DFT results

Ca2N4SrW (space group Pbca) was studied in r2SCAN, where its single-axis rms displacement u_rms (Sr, 298 K) equals 0.096 Å, its single-axis rms displacement u_rms (Ca, 298 K) equals 0.085 Å, its single-axis rms displacement u_rms (W, 298 K) equals 0.066 Å and its single-axis rms displacement u_rms (N, 298 K) equals 0.100 Å.
Ca2Ru3O8 (space group C2/m) was studied in r2SCAN, where its cell volume per atom equals 12.8 A^3/atom.
Within r2SCAN, GaRu2Sc4Sn (space group R-3m) is found to have a 3d-projected local density of states at the Fermi level per eV per scandium atom of 0.42, a 4d-projected local density of states at the Fermi level per eV per ruthenium atom of 0.56, a 4s-projected local density of states at the Fermi level per eV per gallium atom of 0.074, a 4p-projected local density of states at the Fermi level per eV per gallium atom of 0.25, a 5s-projected local density of states at the Fermi level per eV per tin atom of 0.043 and a 5p-projected local density of states at the Fermi level per eV per tin atom of 0.16.
Within r2SCAN+rVV10, trinickel silicide (111)/tantalum pentoxide (100) (remark: this method failed a lab check: work of separation) is found to have an interface separation energy of 0.96 J/m2.
Within r2SCAN with HSE06 band edges, a Zr(La) center in La4O7Se3Si2 (space group I41/amd) (site 16h at 0 0.01 0.33) is found to have a zero-phonon transition energy for hole capture by the q = 0 defect of 2.21 eV, a lattice reorganization energy λ (h⁺ capture, initial q = 0) of 0.62 eV, an avg. phonon energy (h⁺ capture at q = 0) of 45 meV, a lower limit of the Huang-Rhys parameter for hole capture at q = 0 of 14.0 and a vertical emission energy for radiative hole capture by the 0 state of 1.59 eV.
Cu2Fe2O5Se2Sr3 (space group I4/mmm) was studied in r2SCAN, where its cell volume per atom equals 15.1 A^3/atom.
Cs2Li3At5 (space group C2/m) was studied in r2SCAN+rVV10, where its m_h* (harmonic average over directions) equals 0.810 m₀.
Cu5Mg (space group R32) was studied in PBEsol, where its room-temperature resistivity equals 4.2 μΩ·cm.